Simulation summary

r2SCAN+U predicts that SrCu4TiO(PO4)4 in P42_12 has a principal component of the electric field gradient at the phosphorus site of 1.78 ×10²¹ V/m² and a P-site field-gradient asymmetry parameter of 0.64.
r2SCAN+D3(BJ) predicts that ordered Hf0.5Zr0.5SSe in Cm (+1% uniaxial strain parallel to [010]) has a lowest optical-branch frequency at the BZ center (negative for an imaginary mode) of 62.49 cm-1.
r2SCAN+rVV10 gives I41/amd Mo2N(001) on Fm-3m Pd(100) a W_sep of 3.86 J m-2, a shortest distance across the interface of 2.33 Å and a ΔΦ (film relative to the substrate) of -1.50 eV.
r2SCAN gives Ba2ZnAmO6 in Fm-3m an electron effective mass for density of states calculations of 16 m_0, a N_c at 300 K of 1.6e+21 cm^-3, an energy separation to the next conduction band of the same spin of 0.75 eV, a hole effective mass m_p* of 6.0 m_0, a hole density-of-states effective mass of 7.0 m_0 and an effective DOS N_v (T = 300 K) of 4.7e+20 cm^-3.